- Li$_2$TeO$_4$ (space group P4$_1$22, no. 91): r²SCAN E$_{hull}$ 0.0 meV per atom, energy of cohesion 4.08 eV per atom, density 4.51 g/cm3, formation energy E$_f$ calculated with spin–orbit coupling (SOC) -1.670 eV per atom; vs measured: density 4.48 g/cm³ (tetragonal, distorted inverse spinel, measured density)
- Zn2AsPO7 (space group Cm): r²SCAN E$_{hull}$ 13 meV per atom, energy of cohesion 4.47 eV per atom, density 4.60 g/cm3